Formula & Space group & Method & Result \\
\hline
Sc$_7$V$_9$O$_{24}$ & P1 & r2SCAN & volume of the unit cell 439.6 Å³; number of formula units Z 1 \\
TiTa$_2$B$_3$ & Cmcm & r2SCAN+D4 & unit cell volume 261.8 Å³; number of formula units Z 4 \\
Cs2ScAgF6 & Fm-3m & HSE06 & conventional cell volume 746.3 Å³; number of atoms in the cell 40 \\
Cr$_2$SiO$_4$ & Fddd & optB86b-vdW & unit cell volume 605.4 Å³; number of formula units Z 8 \\
Cs3TaS4 & I-42m & r2SCAN & unit cell volume 731.8 Å³; number of formula units Z 2 \\
PdInAl & F$\bar{4}$3m & SCAN & unit cell volume (12 atoms) 230.0 Å³; volume per atom 19.17 Å³ \\
Cs₂RuF₈ & No. 12 & r2SCAN & volume of the unit cell 484.2 Å³; number of formula units Z 2 \\
Pd$_2$Au$_2$H & I4/mmm & r2SCAN & conventional cell volume (Z = 2) 134.4 Å³ \\